Formula, Symmetry, Functional, Average Bader charge of Ba [e], Average Bader charge of Sc [e], Average Bader charge of Se [e]
BaSc2Se4, Cmcm, r2SCAN+rVV10, 1.43, 1.81, -1.26